DFT results

r2SCAN+rVV10 run on Fm-3m MgO(100) on P-4m2 InGaAs2(001) [zincblende (100)] finished: ideal work of separation = 0.67 J/m^2, shortest distance across the interface = 2.02 Å, interface dipole potential = -1.85 eV